First-principles data

crystal  space group  functional  result
CrGeO3  P-1  PBE+U  unit cell volume (10 atoms) 109.4 Å³; volume per atom 10.94 Å³
TiNiGe2  P4/nmm  LDA  unit cell volume 110.1 Å³; number of formula units Z 2